{"formula": "AgIn5S8", "sg": "F-43m, cubic", "case": "sulfur interstitial (S_i)", "xc": "DD-RSH-CAM", "ε(+4/+3) − E_v [eV]": 0.20, "E_c − ε(+4/+3) [eV]": 1.08, "ε(+1/0) − E_v [eV]": 0.69, "E_c − ε(+1/0) [eV]": 0.59}
{"formula": "a-Ta2O5-HfO2-Y2O3 (33.3 mol% Ta2O5 and 18.2 mol% Y2O3, balance HfO2)", "xc": "r2SCAN with HSE06's shift", "remark": "a learned potential made the glass", "computed E_g (Tauc) [eV]": 4.95, "RI at 633 nm": 2.083}
{"formula": "SrZnPF", "sg": "P4/nmm, tetragonal", "case": "zinc vacancy (V_Zn), under the most favorable growth conditions for the defect", "xc": "r2SCAN with HSE06 band edges", "remark": "further charges may be stable", "energy of defect formation with the Fermi level at the gap centre [eV]": 0.66}
{"formula": "AgPd2S3", "sg": "P-3m1, trigonal", "case": "T = 600 K", "xc": "r2SCAN meta-GGA", "phonon frequency below which 50% of the heat is carried [cm^-1]": 42, "phonon frequency below which 90% of the heat is carried [cm^-1]": 251}
{"formula": "Fr2Ti2O5", "sg": "C2/m, monoclinic", "xc": "r2SCAN+U", "energy above the ground-state hull [meV/atom]": 0.0, "density [g/cm^3]": 6.13, "formation energy with SOC [eV per atom]": -2.836}
{"formula": "hexagonal La2O3", "case": "interstitial palladium diffusion, q = +2", "xc": "HSE06 hybrid DFT", "migration energy in the (0 0 1) plane [eV]": 1.61}
{"formula": "CaYZn2Ge2", "sg": "P-3m1, trigonal", "xc": "HSEsol", "softest optical mode frequency at q = 0 (negative if unstable) [cm^-1]": 82.95}
{"formula": "ScCuIn2", "sg": "Cmcm", "case": "(041) surface", "xc": "r2SCAN+rVV10", "work function Φ [eV]": 4.10}
{"formula": "PuOs2Ge2", "sg": "I4/mmm", "xc": "r2SCAN meta-GGA", "volume per atom [Å³ per atom]": 18.0}
{"formula": "Sc3Co2NiSn3", "sg": "P-62m", "xc": "r2SCAN meta-GGA", "Fermi-level density of states [per eV per atom]": 0.46}
{"formula": "Na3Li2Cu3Ti4O12", "sg": "Cmcm", "xc": "r2SCAN+U", "bulk modulus [GPa]": 110}
{"formula": "MgCd2HgTe4", "sg": "I-4, tetragonal", "xc": "HSE06 hybrid DFT", "directionally averaged hole effective mass (harmonic mean) [mₑ]": 0.239}
{"formula": "Na2ThPa2Te6", "sg": "C2/m, monoclinic", "xc": "r2SCAN+rVV10", "volume per atom [Å³ per atom]": 34.3}
{"formula": "Zr4PtCu", "sg": "Cmmm, orthorhombic", "xc": "r2SCAN meta-GGA", "real part ε_1 of the complex permittivity for 633 nm light": -5.3, "imaginary part of the dielectric function at 633 nm": 29}
{"formula": "PbCdSe2", "sg": "Pmc21, orthorhombic", "xc": "DFT-LDA", "computed E_gap [eV]": 1.12}
{"formula": "Ag2O", "sg": "R-3m", "case": "+3.6% biaxial strain in the (0001) plane, other dimensions held", "xc": "r2SCAN meta-GGA", "mean distance to the closest neighbouring atom [Å]": 2.346, "shortest bond length from O to its first coordination sphere [Å]": 2.325, "maximum distance from O to its first-shell neighbors [Å]": 2.388}
{"formula": "CsRb3Ag2As2", "sg": "Pm, monoclinic", "xc": "r2SCAN+rVV10", "C46 [GPa]": 5.8}
{"formula": "(NH4)2CrCl5·H2O", "sg": "Pnma, orthorhombic", "xc": "r2SCAN+U+rVV10", "magnitude of the Cr quadrupole coupling constant [MHz]": 7.91, "highest nuclear quadrupole resonance frequency of chromium [MHz]": 4.15, "oxygen electric field gradient (V_zz) [×10²¹ V/m²]": -16.0, "quadrupole asymmetry parameter for oxygen": 0.53, "magnitude of the O quadrupole coupling constant [MHz]": 9.91, "highest nuclear quadrupole resonance frequency of oxygen [MHz]": 2.83}
{"formula": "C10H2F6", "sg": "P21/c, monoclinic", "xc": "r2SCAN+rVV10", "C 2p PDOS per atom integrated over occupied states": 2.3, "C 2p-band center vs. VBM (occupied states) [eV]": -5.91, "H 1s PDOS per atom integrated over occupied states": 0.6, "H 1s-band center vs. VBM (occupied states) [eV]": -6.65, "F 2p PDOS per atom integrated over occupied states": 5.1, "F 2p-band center vs. VBM (occupied states) [eV]": -6.64}
{"formula": "AgHgTeI", "sg": "R3m, rhombohedral", "xc": "r2SCAN+rVV10", "energy above the ground-state hull [meV/atom]": 40, "cohesive energy of the solid [eV per atom]": 2.16, "density [g/cm^3]": 6.69, "formation energy with SOC [eV per atom]": -0.194}
{"formula": "MoPt2Ge3", "sg": "Pmc21, orthorhombic", "xc": "r2SCAN meta-GGA", "electronic density of states near the Fermi level (within about 0.4 eV) [states/eV per atom]": 0.238}
{"formula": "Li7Sb", "sg": "P-6m2, hexagonal", "xc": "DFT-LDA", "volume per atom [Å³ per atom]": 17.7}
{"formula": "CaO3", "sg": "Aea2, orthorhombic", "xc": "DFT-LDA", "directionally averaged hole effective mass (harmonic mean) [mₑ]": 1.733, "Hill shear modulus [GPa]": 29.69, "Young's modulus (Voigt–Reuss–Hill average) [GPa]": 80.33, "Poisson's ratio ν_H in the Hill approximation": 0.353, "longitudinal sound velocity v_l (polycrystalline) [km s⁻¹]": 6.355}
{"formula": "PuPt2", "sg": "Fd-3m, cubic", "xc": "HISS", "electronic density of states near the Fermi level (within about 0.4 eV) [states/eV per atom]": 0.741, "spin polarisation in the vicinity of the Fermi level [%]": 58.14, "highest spin moment of any atom [Bohr magnetons]": 5.004}
{"formula": "Zn5GaAl6", "sg": "C2/m, monoclinic", "xc": "r2SCAN meta-GGA", "formation energy per atom [eV per atom]": 0.04}
{"formula": "Mg2IrIn", "sg": "I-4m2, tetragonal", "xc": "r2SCAN meta-GGA", "bulk resistivity times mean free path along the axis where the product is largest [×10⁻¹⁶ Ω m²]": 16.0}
{"formula": "tetragonal perovskite PbTiO3", "xc": "r2SCAN meta-GGA", "α_a (300 K) [ppm/°C]": 8.9, "thermal expansion coefficient along the b axis at 300 K [ppm/°C]": 8.9, "c-axis CTE at 300 K [ppm/°C]": 1.4, "experimental value": "linear thermal expansion coefficient -3.5 10⁻⁶/K (298 K), linear thermal expansion coefficient -54.2 10⁻⁶/K (tetragonal perovskite, along c)"}
{"formula": "Ga2PSb (010)", "sg": "Cm, monoclinic", "case": "d_slab = 10.2 Å", "xc": "HSE06 hybrid DFT", "computed minimum direct energy gap [eV]": 1.506}
{"formula": "Sr2InTaO6", "sg": "C2/m, monoclinic", "case": "tantalum vacancy (V_Ta), under the most favorable growth conditions for the defect", "xc": "r2SCAN with HSE06 band edges", "remark": "further charges may be stable", "defect formation energy at the valence band maximum (q = -3) [eV]": 13.13, "defect formation energy at the valence band maximum (q = -4) [eV]": 15.37, "defect formation energy at the valence band maximum (q = -5) [eV]": 17.78}
{"formula": "Ta2Mo4CrWN4", "sg": "I4mm, tetragonal", "xc": "r2SCAN meta-GGA", "remark": "doubtful: the cell and its end members may not have kept one structure", "energy relative to the composition-weighted average of TaMo2CrN2 and TaMo2WN2 in their P4mm forms [meV/atom]": -22.20}
{"formula": "Nb2Se", "sg": "P4/nmm", "case": "-1% biaxial strain in the (001) plane", "xc": "HSE06+D3(BJ)", "electronic density of states near the Fermi level (within about 0.2 eV) [states/eV per atom]": 0.422, "total energy per atom referenced to zero strain [meV/atom]": 4.318, "avg. in-plane stress (+ = tension) [GPa]": -4.180}
{"formula": "BaCa(CO3)2", "sg": "P21/m", "xc": "r2SCAN meta-GGA", "energy above the ground-state hull [meV/atom]": 0.0, "cohesive energy of the solid [eV per atom]": 6.08, "density [g/cm^3]": 3.70, "experimental value": "density 3.71 g/cm³ (barytocalcite)"}